[PBE] Sn3Ni5K2 (space group I4/mmm): magnetic moment per formula unit = 0.00 μB